With optB88-vdW, we obtain for BaSr2Al3Si3H3 [R3] (remark: doubtful: it includes the strain energy of another functional's geometry) a mixing energy relative to SrAlSiH and BaAlSiH in the P3m1 structure of 4.376 meV atom⁻¹.